Crystal & Space group & Case & Method & Remark & Result \\
\hline
monoclinic Li$_{2}$YScSeS$_{3}$ & Pm & - & DFT (r2SCAN) & - & one-third of the trace of the high-frequency dielectric tensor 5.949; isotropically averaged refractive index n(λ → ∞) 2.439 \\
trigonal ordered CdSe$_{0.5}$Te$_{0.5}$ & P3m1 & - & DFT (r2SCAN) & doubtful & one-third of the trace of the high-frequency dielectric tensor 7.039; isotropically averaged refractive index n(λ → ∞) 2.653 \\
tetragonal Li$_{5}$AuO$_{2}$Te & P4/mmm & - & DFT (PBEsol) & doubtful & one-third of the trace of the high-frequency dielectric tensor 5.076; isotropically averaged refractive index n(λ → ∞) 2.253 \\
tetragonal BaSrCa$_{2}$Bi$_{2}$O & I4mm & - & AK13 & - & one-third of the trace of the high-frequency dielectric tensor 7.804; isotropically averaged refractive index n(λ → ∞) 2.793 \\
orthorhombic Li$_{6}$TePo$_{2}$ & Immm & - & DFT (PBEsol) & - & one-third of the trace of the high-frequency dielectric tensor 5.640; isotropically averaged refractive index n(λ → ∞) 2.375 \\
monoclinic SnPbGeTe$_{3}$ & Cc & - & DFT (r2SCAN) & doubtful & one-third of the trace of the high-frequency dielectric tensor 24.27; isotropically averaged refractive index n(λ → ∞) 4.927 \\
rhombohedral Li$_{7}$TaO$_{6}$ & R3 & -2.4% uniaxial strain along [0001] & r²SCAN+D3(BJ)-ATM & - & one-third of the trace of the high-frequency dielectric tensor 3.239; isotropically averaged refractive index n(λ → ∞) 1.800; birefringence Δn (n$_{e}$ − n$_{o}$) 0.020 \\
trigonal Ca$_{2}$OsO$_{6}$ & P$\bar{3}$ & - & DFT (r2SCAN) & doubtful: two programs disagree under PBEsol & one-third of the trace of the high-frequency dielectric tensor 7.108; isotropically averaged refractive index n(λ → ∞) 2.666 \\